Computed values

zinc-blende GaAs (space group F-43m) | r2SCAN, on the structure from r2SCAN | electronic permittivity in r2SCAN 11.67 [experiment: electronic permittivity 11.1 (square of high-frequency refractive index)]